First-principles data

| Crystal | Symmetry | Case | Theory | Calculated band gap [eV] |
|---|---|---|---|---|
| Be$_{3}$SrLiF$_{9}$ | #146 | - | hybrid DFT (HSE06) | 9.53 |
| BaAg$_{2}$SiO$_{4}$ | #121 | - | hybrid DFT (HSE06) | 2.07 |
| AlBN$_{2}$ | #8 | +0.5% biaxial strain in the (001) plane | HSE06@PBE | 4.24 |
| CoMn | Pmmn | - | DFT (PBEsol) | 0.00 |